Computed values

[r²SCAN with HSE06 band edges] RbIn5S8 in C2/m, F on S's site, site 4i at 0.33 0 0.02 (remark: further charges may be stable): number of singly occupied orbitals in the +1 charge state = 0.00, number of singly occupied orbitals in the 0 charge state = 1
[r²SCAN with HSE06 band edges] Sr3(BO3)P in P6_3/mmc, O vacancy defect: number of singly occupied orbitals in the +2 charge state = 0.00, number of singly occupied orbitals in the +1 charge state = 1, number of singly occupied orbitals in the 0 charge state = 0.00
[r²SCAN+rVV10 with HSE06 band edges] gallium(III) antimonide, Sb interstitial: number of singly occupied orbitals in the +1 charge state = 0.00, number of singly occupied orbitals in the 0 charge state = 1, number of singly occupied orbitals in the -1 charge state = 0.00
[r²SCAN with HSE06 band edges] Ca11Al14O32 in C2, O vacancy defect, site 4c at 0.22 0.3 0.63 (remark: further charges may be stable): number of singly occupied orbitals in the +2 charge state = 0.00, number of singly occupied orbitals in the +1 charge state = 1, number of singly occupied orbitals in the 0 charge state = 0.00
[r²SCAN+rVV10 with HSE06 band edges] 2H-molybdenum(IV) selenide in P6_3/mmc, Mo interstitial: number of singly occupied orbitals in the +3 charge state = 3, number of singly occupied orbitals in the +2 charge state = 2, number of singly occupied orbitals in the +1 charge state = 1, number of singly occupied orbitals in the 0 charge state = 0.00, number of singly occupied orbitals in the -1 charge state = 1, number of singly occupied orbitals in the -2 charge state = 0.00
[r²SCAN with HSE06 band edges] t-hafnium dioxide, Hf interstitial (remark: further charges may be stable): number of singly occupied orbitals in the +4 charge state = 0.00, number of singly occupied orbitals in the +3 charge state = 1, number of singly occupied orbitals in the +2 charge state = 0.00, number of singly occupied orbitals in the +1 charge state = 1, number of singly occupied orbitals in the 0 charge state = 0.00
[r²SCAN with HSE06 band edges] tricalcium orthophosphate in R-3m, Ca vacancy defect, site 6c at 0 0 0.2 (remark: further charges may be stable): number of singly occupied orbitals in the -1 charge state = 1, number of singly occupied orbitals in the -2 charge state = 0.00
[r²SCAN+rVV10 with HSE06 band edges] Sr2GaSiP in P2_1/m, Cr-on-Ga substitution: number of singly occupied orbitals in the 0 charge state = 3, number of singly occupied orbitals in the -1 charge state = 4
[r²SCAN with HSE06 band edges] calcium gallium sulfide in Fddd, Li-on-Ca substitution, site 8b at 0.12 0.12 0.62 (remark: further charges may be stable): number of singly occupied orbitals in the 0 charge state = 1, number of singly occupied orbitals in the -1 charge state = 0.00
[r²SCAN with HSE06 band edges] alpha-gallium(III) phosphate in P3_121, Zn-on-Ga substitution (remark: further charges may be stable): number of singly occupied orbitals in the 0 charge state = 1, number of singly occupied orbitals in the -1 charge state = 0.00
[r²SCAN with HSE06 band edges] Ba2WO3F4 in Cc, F vacancy, site 4a at 0.32 0.46 0.06 (remark: further charges may be stable): number of singly occupied orbitals in the +1 charge state = 0.00, number of singly occupied orbitals in the 0 charge state = 1
[r²SCAN with HSE06 band edges] La2Zr2O7 in C2/m, interstitial Zr (remark: further charges may be stable): number of singly occupied orbitals in the +4 charge state = 0.00, number of singly occupied orbitals in the +3 charge state = 1, number of singly occupied orbitals in the +2 charge state = 0.00, number of singly occupied orbitals in the +1 charge state = 1, number of singly occupied orbitals in the 0 charge state = 0.00, number of singly occupied orbitals in the -1 charge state = 1
[r²SCAN+rVV10 with HSE06 band edges] Ag2HgSnTe3S in Cm, Fe-on-Sn substitution (remark: further charges may be stable): number of singly occupied orbitals in the 0 charge state = 4, number of singly occupied orbitals in the -1 charge state = 5
[r²SCAN with HSE06 band edges] kappa-aluminium oxide, Be-on-Al substitution, site 4a at 0.18 0.35 0.2 (remark: further charges may be stable): number of singly occupied orbitals in the 0 charge state = 1, number of singly occupied orbitals in the -1 charge state = 0.00
[r²SCAN with HSE06 band edges] Ba(AsF6)F in P-1, La-on-Ba substitution: number of singly occupied orbitals in the +1 charge state = 0.00, number of singly occupied orbitals in the 0 charge state = 1, number of singly occupied orbitals in the -1 charge state = 0.00
[r²SCAN with HSE06 band edges] silver(I) orthoborate in R-3c, Cd-on-Ag substitution: number of singly occupied orbitals in the +1 charge state = 0.00, number of singly occupied orbitals in the 0 charge state = 1, number of singly occupied orbitals in the -1 charge state = 0.00
[r²SCAN with HSE06 band edges] wurtzite-stannite Ag2ZnSiS4, Zn-on-Ag antisite: number of singly occupied orbitals in the +1 charge state = 0.00, number of singly occupied orbitals in the 0 charge state = 1, number of singly occupied orbitals in the -1 charge state = 0.00
[r²SCAN with HSE06 band edges] Zn8TeSe7 in F-43m, Te on Zn's site, site 16e at 0.62 0.62 0.62 (remark: further charges may be stable): number of singly occupied orbitals in the +2 charge state = 0.00, number of singly occupied orbitals in the +1 charge state = 1, number of singly occupied orbitals in the 0 charge state = 0.00, number of singly occupied orbitals in the -1 charge state = 1, number of singly occupied orbitals in the -2 charge state = 0.00
[r²SCAN with HSE06 band edges] CaMg2As2 in P-3m1, As vacancy defect (remark: further charges may be stable): number of singly occupied orbitals in the +2 charge state = 1, number of singly occupied orbitals in the +1 charge state = 0.00
[r²SCAN with HSE06 band edges] Cd(HF)(AsF6)2 in P2_1/c, H vacancy defect: number of singly occupied orbitals in the +1 charge state = 0.00, number of singly occupied orbitals in the 0 charge state = 1, number of singly occupied orbitals in the -1 charge state = 0.00
[r²SCAN with HSE06 band edges] monoclinic zinc tungsten oxide, F-on-O substitution, site 4g at 0.28 0.39 0.06 (remark: further charges may be stable): number of singly occupied orbitals in the +1 charge state = 0.00, number of singly occupied orbitals in the 0 charge state = 1
[r²SCAN with HSE06 band edges] elpasolite Cs2NaScF6 in Fm-3m, F vacancy defect: number of singly occupied orbitals in the +1 charge state = 0.00, number of singly occupied orbitals in the 0 charge state = 1
[r²SCAN with HSE06 band edges] Cu6As4S9 in P1, Fe-on-As substitution, site 1a at 0.87 0.29 0.37 (remark: further charges may be stable): number of singly occupied orbitals in the -1 charge state = 4, number of singly occupied orbitals in the -2 charge state = 3
[r²SCAN with HSE06 band edges] wolframite-type magnesium wolframate in P2/c, Mg-on-W antisite: number of singly occupied orbitals in the -3 charge state = 1, number of singly occupied orbitals in the -4 charge state = 0.00